Within r²SCAN+rVV10, tetragonal BaAgPoF [P4/nmm] is found to have an electric field gradient V_zz at Ba of 6.45 ×10²¹ V/m², a Ba quadrupolar asymmetry parameter η_Q of 0.00, a magnitude of C_Q(Ba) of 36.8 MHz, a highest nuclear quadrupole resonance frequency of barium of 18.4 MHz, an electric field gradient V_zz at Ag of -1.27 ×10²¹ V/m² and an Ag quadrupolar asymmetry parameter η_Q of 0.00.

Mg2(PO4)Cl [Pna21] was studied in r2SCAN meta-GGA, where its electric field gradient V_zz at P equals 1.14 ×10²¹ V/m², its P quadrupolar asymmetry parameter η_Q equals 0.41, its electric field gradient V_zz at Cl equals -6.77 ×10²¹ V/m², its Cl quadrupolar asymmetry parameter η_Q equals 0.30, its magnitude of C_Q(Cl) equals 13.4 MHz and its highest nuclear quadrupole resonance frequency of chlorine equals 6.78 MHz.

Ti2Ni2In [P42/mnm] was studied in r2SCAN meta-GGA, where its enthalpy of formation equals -0.44 eV atom⁻¹.

monoclinic silicon telluride [C2] (temperature: 600, bands: hse06, carriers: electrons, doping: 19) was studied in strained cells' levels (r²SCAN, without spin-orbit coupling), where its conduction-band deformation potential equals 1.1 eV.